DFT (r2SCAN) predicts that trigonal Nb6ZnTe8 (P-3, #147) has an enthalpy of formation of -0.5 eV atom⁻¹.
PET-OMat-S (machine-learned potential) predicts that rhombohedral Li2NaSbBr6 (R-3, #148) has an enthalpy of formation of -1.3 eV atom⁻¹.
DFT (r2SCAN) gives cubic Zn13Li (Fm-3c, #226) an enthalpy of formation of -0.1 eV atom⁻¹.
hybrid DFT (HSE06) predicts that tetragonal Rh2ZrHf3 (P4/mmm, #123) has an enthalpy of formation of -0.7 eV atom⁻¹.
DFT (r2SCAN) predicts that trigonal AlS (P-3m1, #164) has an enthalpy of formation of -1.0 eV atom⁻¹.
DFT (r2SCAN) predicts that Na2Be2Si3O9 (Pnma) has an enthalpy of formation of -2.9 eV atom⁻¹.
DFT (r2SCAN) predicts that orthorhombic GaAu8Sc2 (Immm, #71) has an enthalpy of formation of -0.5 eV atom⁻¹.
DFT (r2SCAN) predicts that tetragonal GaNaGeO4 (I-4, #82) has an enthalpy of formation of -2.0 eV atom⁻¹.
r²SCAN+rVV10 predicts that monoclinic GeTa2O7 (P2/c, #13) has an enthalpy of formation of -2.7 eV atom⁻¹.
DFT (r2SCAN) predicts that tetragonal AlV2 (I4/mmm, #139) has an enthalpy of formation of -0.2 eV atom⁻¹.
DFT (r2SCAN) predicts that orthorhombic RuFeSc (Imma, #74) has an enthalpy of formation of -0.3 eV atom⁻¹.
DFT (PBEsol) predicts that monoclinic Ga5InPd4 (Cm, #8) has an enthalpy of formation of -0.5 eV atom⁻¹.
DFT (r2SCAN) gives trigonal La3P2Se (P-3m1, #164) an enthalpy of formation of -2.0 eV atom⁻¹.
r²SCAN+rVV10 predicts that orthorhombic ZnLa3O (Cmcm, #63) has an enthalpy of formation of -1.4 eV atom⁻¹.
B3LYP gives cubanite (Fe2CuS3) an enthalpy of formation of -0.7 eV atom⁻¹.
PET-OMat-S (machine-learned potential) predicts that cubic AlPtTa (F-43m, #216) has an enthalpy of formation of -0.7 eV atom⁻¹.
r²SCAN+rVV10 gives monoclinic Ge3As2P (C2/m, #12) an enthalpy of formation of 0.0 eV atom⁻¹.
r²SCAN+U gives monoclinic Mn8CaO16 (Pc, #7) an enthalpy of formation of -2.0 eV atom⁻¹.
DFT (r2SCAN) gives monoclinic Ra2OsO6H (Cm, #8) an enthalpy of formation of -2.0 eV atom⁻¹.
hybrid DFT (HSE06) gives tetragonal Ag4Cu4Ge (I4/mmm, #139) an enthalpy of formation of 0.1 eV atom⁻¹.
rVV10 gives triclinic BiSb3P4Se4 (P1, #1) an enthalpy of formation of 0.0 eV atom⁻¹.
SCAN predicts that Zr3TiCo4Si4 (I4mm) (remark: doubtful: it includes the strain energy of another functional's geometry) has an enthalpy of formation of -0.8 eV atom⁻¹.
DFT (r2SCAN) predicts that trigonal VLiSeS (P-3m1, #164) has an enthalpy of formation of -1.2 eV atom⁻¹.
r²SCAN+rVV10 predicts that TaO2Br (Cmcm) has an enthalpy of formation of -2.5 eV atom⁻¹.